Formula  Symmetry  Theory  Volume of the conventional unit cell (hexagonal axes) [Å³]  Number of formula units Z
rhombohedral HgMnSSe  R3m  GGA-PBEsol  242.5  3